{"formula": "rhombohedral Y2Hf2Ni3", "sg": "R-3m", "xc": "SevenNet-0 (machine-learned potential)", "unit cell volume (hexagonal axes) [Å³]": 426.0, "number of formula units Z": 3, "volume per atom [Å³]": 20.29}
{"formula": "tetragonal ScZrTi2As2", "sg": "I4mm", "xc": "HSE06 hybrid DFT", "unit cell volume (Z = 2) [Å³]": 210.8}
{"formula": "Cu3Ni", "sg": "P63/mmc", "xc": "MACE-MPA-0 (machine-learned potential)", "unit cell volume (8 atoms) [Å³]": 93.58}
{"formula": "tetragonal ordered BaSe0.5Te0.5", "sg": "P4/mmm", "xc": "TM", "unit cell volume [Å³]": 158.0, "number of atoms in the cell": 4}
{"formula": "delafossite CuFeO2", "sg": "R-3m", "xc": "B3LYP", "unit cell volume (hexagonal axes) [Å³]": 141.5, "number of atoms in the cell": 12}
{"formula": "orthorhombic AlBN2", "sg": "Pmc21", "xc": "AM05", "unit cell volume (8 atoms) [Å³]": 64.75}
{"formula": "L12 HfPt3", "sg": "Pm-3m", "xc": "HSE06 hybrid DFT", "unit cell volume [Å³]": 64.07, "number of formula units Z": 1}
{"formula": "B19 MoRh", "xc": "OFR2", "unit cell volume [Å³]": 57.31, "number of formula units Z": 2, "volume per atom [Å³]": 14.33}
{"formula": "monoclinic KBi7Cu7RuO8Se8", "sg": "Pm", "xc": "r2SCAN meta-GGA", "unit cell volume (Z = 1) [Å³]": 578.2}
{"formula": "monoclinic MgZn11Mo12O48", "sg": "C2", "xc": "r2SCANh", "unit cell volume (144 atoms) [Å³]": 1560}
{"formula": "monoclinic Bi2InS4I", "sg": "C2/m", "xc": "r2SCAN meta-GGA", "unit cell volume [Å³]": 443.6, "number of formula units Z": 2, "volume per atom [Å³]": 27.72}
{"formula": "hexagonal NbMoTe4", "sg": "P-6m2", "xc": "rev-vdW-DF2", "unit cell volume (Z = 1) [Å³]": 154.7}
{"formula": "tetragonal Ni2CuIn", "sg": "I-4m2", "xc": "DFT-LDA", "unit cell volume [Å³]": 98.57, "number of atoms in the cell": 8}
{"formula": "orthorhombic W2Se3Te", "sg": "Pmm2", "xc": "PET-OMat-S+D3(BJ) (machine-learned potential)", "unit cell volume [Å³]": 254.7, "number of formula units Z": 2, "volume per atom [Å³]": 21.22}
{"formula": "Mg6Ag2Al", "sg": "Immm", "xc": "r2SCAN meta-GGA", "unit cell volume [Å³]": 744.5, "number of atoms in the cell": 36, "volume per atom [Å³]": 20.68}
{"formula": "monoclinic Yb4ZrN4", "sg": "C2/m", "xc": "r2SCAN meta-GGA", "unit cell volume [Å³]": 275.2, "number of atoms in the cell": 18, "volume per atom [Å³]": 15.29}